compound, symmetry, theory, unit cell volume [Å³], number of atoms in the cell
Ir5Ge, C2/m, DFT-PBEsol, 169.6, 12